Calculated properties

AlCo$_2$Nb$_2$Sb (No. 122) by r2SCAN meta-GGA → phonon cut-off frequency ν$_{max}$ 360 cm⁻¹, DOS-weighted average phonon frequency ω$_{av}$ 223 cm⁻¹, T$_D$ derived from the average phonon frequency 427 K, largest phonon DOS gap 0 cm⁻¹, ZPE 41.4 meV/atom, specific heat capacity at constant volume c$_V$ (T = 298 K) 0.298 J/(g K)
BrCs$_3$Mo$_2$O$_7$ (No. 194) by r2SCAN meta-GGA → phonon cut-off frequency ν$_{max}$ 962 cm⁻¹, DOS-weighted average phonon frequency ω$_{av}$ 283 cm⁻¹, T$_D$ derived from the average phonon frequency 543 K, largest phonon DOS gap 383 cm⁻¹, ZPE 52.7 meV/atom, specific heat capacity at constant volume c$_V$ (T = 298 K) 0.338 J/(g K)
tristrontium silicate (No. 130) by r2SCAN meta-GGA → phonon cut-off frequency ν$_{max}$ 994 cm⁻¹, DOS-weighted average phonon frequency ω$_{av}$ 340 cm⁻¹, T$_D$ derived from the average phonon frequency 652 K, largest phonon DOS gap 304 cm⁻¹, ZPE 63.2 meV/atom, specific heat capacity at constant volume c$_V$ (T = 298 K) 0.473 J/(g K)
F$_5$Ni$_2$ (No. 12) by r2SCAN+U (remark: has imaginary modes; may be too low, without LO-TO splitting) → phonon cut-off frequency ν$_{max}$ 777 cm⁻¹
Ca$_2$S$_4$Zr (No. 55) by r2SCAN meta-GGA → phonon cut-off frequency ν$_{max}$ 368 cm⁻¹, highest long-wavelength LO phonon frequency ω$_{LO}$ 368 cm⁻¹, DOS-weighted average phonon frequency ω$_{av}$ 201 cm⁻¹, T$_D$ derived from the average phonon frequency 385 K, largest phonon DOS gap 0 cm⁻¹, ZPE 37.3 meV/atom
BiK$_3$O$_4$ (No. 2) by r2SCAN meta-GGA → phonon cut-off frequency ν$_{max}$ 640 cm⁻¹, highest long-wavelength LO phonon frequency ω$_{LO}$ 640 cm⁻¹, DOS-weighted average phonon frequency ω$_{av}$ 236 cm⁻¹, T$_D$ derived from the average phonon frequency 453 K, largest phonon DOS gap 105 cm⁻¹, ZPE 43.9 meV/atom
Sr3ScP3 (Pnma) by r2SCAN+rVV10 → phonon cut-off frequency ν$_{max}$ 365 cm⁻¹, highest long-wavelength LO phonon frequency ω$_{LO}$ 365 cm⁻¹, DOS-weighted average phonon frequency ω$_{av}$ 175 cm⁻¹, T$_D$ derived from the average phonon frequency 336 K, largest phonon DOS gap 15 cm⁻¹, ZPE 32.6 meV/atom
CaO$_4$Y$_2$ (No. 63) by r2SCAN meta-GGA → phonon cut-off frequency ν$_{max}$ 615 cm⁻¹, highest long-wavelength LO phonon frequency ω$_{LO}$ 615 cm⁻¹, DOS-weighted average phonon frequency ω$_{av}$ 300 cm⁻¹, T$_D$ derived from the average phonon frequency 575 K, largest phonon DOS gap 0 cm⁻¹, ZPE 55.8 meV/atom